At the GGA-PBE level, Ni$_{3}$ZnO$_{4}$ (No. 223) shows a unit cell volume (Z = 2) of 153.6 Å³.
At the AM05 level, InGaP$_{2}$ (No. 166) shows a unit cell volume (hexagonal axes) of 219.3 Å³ and a number of formula units Z of 3.
At the r²SCAN level, NaSbBr$_{2}$F$_{2}$ (No. 15) shows a unit cell volume (Z = 8) of 1088 Å³.
At the GGA-PBEsol level, CaLa$_{2}$Zr (No. 164) shows a unit cell volume (Z = 1) of 128.0 Å³.
According to SCAN, IrRh (No. 123) has a unit cell volume (2 atoms) of 27.07 Å³.
At the r²SCAN level, Sr2Mg3AlSn4 (P-4m2) shows a unit cell volume of 275.6 Å³ and a number of formula units Z of 1.
At the GGA-PBEsol level, AuIn (No. 141) shows a unit cell volume (Z = 4) of 158.1 Å³.
At the GGA-PBE level, monoclinic Ga$_{2}$S$_{3}$ shows a unit cell volume of 460.4 Å³ and a number of atoms in the cell of 20.
According to PET-OMat-S+D3(BJ) (machine-learned potential), Al$_{2}$TeS$_{4}$ (No. 12) has a unit cell volume (Z = 2) of 314.5 Å³.
At the r²SCAN level, NaFe$_{2}$Se$_{2}$ (No. 12) shows a unit cell volume (Z = 2) of 197.7 Å³.
At the rMS-RPBEl level, InAlPAs (No. 25) shows a unit cell volume of 197.7 Å³ and a number of formula units Z of 2.
According to r²SCAN, Hf$_{3}$Sn (No. 139) has a unit cell volume (8 atoms) of 174.1 Å³.
According to r2SCAN+rVV10, Cs2NiCrS4 (Fddd) has a unit cell volume of 1743 Å³, a number of formula units Z of 8 and a volume per atom of 27.23 Å³.
At the r2SCAN+rVV10 level, MnO (I-4m2) shows a unit cell volume (4 atoms) of 50.40 Å³ and a volume per atom of 12.60 Å³.
According to r²SCAN, Ba$_{3}$IrTe$_{5}$ (No. 193) has a unit cell volume (18 atoms) of 620.8 Å³.
According to SOGGA, CaZnVO$_{4}$ (No. 74) has a unit cell volume of 334.0 Å³, a number of atoms in the cell of 28 and a volume per atom of 11.93 Å³.